First-principles data

Within PET-MAD-S 1.6 (machine-learned potential), GeSb₂P₂I₂ (R3m, #160) is found to have a unit cell volume (hexagonal axes, Z = 3) of 577.6 Å³.
Within PBE, Zr₂Pt₂InBi (I4̄2d, #122) is found to have a cell volume V (24 atoms) of 544.8 Å³.
Within r2SCAN, InAl₇As₈ (F4̄3m, #216) is found to have a volume of the conventional unit cell (64 atoms) of 1505 Å³ and a volume per atom of 23.52 Å³.
Within r2SCAN, Ni₂Rh₉Ir (P4/mmm, #123) is found to have a cell volume of 160.3 Å³, a number of formula units Z of 1 and a volume per atom of 13.36 Å³.
Within r²SCAN+rVV10, Hg₃RuO₂F₆ (P3̄m1, #164) is found to have a unit cell volume (Z = 1) of 199.9 Å³ and a volume per atom of 16.66 Å³.
BVO (BiVO₄) (P4/nbm, #125) was studied in PBEsol, where its volume of the unit cell equals 149.8 Å³ and its number of formula units Z equals 2.
Within r2SCAN, TaSiC₂ (P6₃mc, #186) is found to have a conventional cell volume (16 atoms) of 196.4 Å³.
Within PBEsol, TiV₄Cr (F4̄3m, #216) is found to have a unit cell volume (Z = 4) of 324.1 Å³ and a volume per atom of 13.50 Å³.
Within HISS, Ag₂CdSnS₃Se (Cm, #8) is found to have a volume of the conventional unit cell of 404.4 Å³, a number of atoms in the cell of 16 and a volume per atom of 25.28 Å³.
Within PBEsol, HfTe (P6₃mc, #186) is found to have a unit cell volume (4 atoms) of 105.5 Å³.
Mg5Se4S (Immm) was studied in r²SCAN+rVV10, where its cell volume equals 394.4 Å³ and its number of formula units Z equals 2.
Within r²SCAN+rVV10, K2TaCl6 (P21/c) is found to have a unit cell volume of 476.1 Å³ and a number of formula units Z of 2.
TiZrSb (I4/mmm) was studied in r2SCAN, where its unit-cell volume equals 252.2 Å³, its number of formula units Z equals 4 and its volume per atom equals 21.02 Å³.
Within PET-OMat-S (machine-learned potential), In3Ga2BSb6 (P3m1) is found to have a unit cell volume (12 atoms) of 374.7 Å³.
PdIn₆ (P4/mmm, #123) was studied in HSE06, where its unit cell volume (Z = 1) equals 173.6 Å³ and its volume per atom equals 24.80 Å³.
RbLiTe (P4/nmm) was studied in PBE, where its conventional cell volume equals 197.9 Å³ and its number of atoms in the cell equals 6.
Within r2SCAN, HfZrO4 (R-3m) is found to have a unit cell volume (hexagonal axes) of 389.3 Å³ and a number of atoms in the cell of 36.
Within r2SCAN, Zr2S (P-3m1) is found to have a cell volume of 61.00 Å³ and a number of formula units Z of 1.
Within PBEsol, CrCu₃ (Pm3̄m, #221) (remark: not the ground state) is found to have a unit cell volume of 49.01 Å³ and a number of formula units Z of 1.
KYBiTaO₆ (P4mm, #99) was studied in PBE+D3(BJ), where its unit-cell volume (Z = 1) equals 150.3 Å³.
Ag₂ZnGeS₂Te₂ (Fmm2, #42) was studied in PET-OMat-S (machine-learned potential), where its cell volume (32 atoms) equals 849.2 Å³.
InGa2BP3Sb (Amm2) was studied in AM05, where its cell volume V (16 atoms) equals 333.0 Å³.
MgMn₂Pd₃ (P2/m, #10) was studied in r2SCAN, where its unit-cell volume equals 90.30 Å³ and its number of atoms in the cell equals 6.
Within PBE+D3(BJ), vacancy-ordered double perovskite Rb2SeBr6 (Fm-3m) is found to have a volume of the conventional unit cell (Z = 4) of 1170 Å³.